1. MnTaNbO6 (P42nm, #102): r²SCAN+U net moment per formula unit 0.00 μB
2. TiSiS (P4/nmm): DFT-r2SCAN total magnetic moment 0.00 μB per formula unit
3. GeWO4 (P213, #198): DFT-HSE06 magnetic moment per formula unit 0.00 μB
4. filled skutterudite PrRu4P12: r²SCAN+D3 (remark: 4f moments left out) total magnetic moment per formula unit 0.00 μB